Computed values

Within r2SCAN+rVV10 with HSE06 band edges, a v(Se) center in mercury cadmium selenide Hg2CdSe3 (space group Cc) (Wyckoff 4a (0.37, 0.42, 0.12), at the chemical potential limit that most favors the defect) (remark: further charges may be stable) is found to have an energy of formation for net charge +2 with the electron chemical potential at the VBM of 0.14 eV, an energy of formation for net charge +1 with the electron chemical potential at the VBM of 0.50 eV and an energy of formation for net charge 0 with the electron chemical potential at the VBM of 0.87 eV.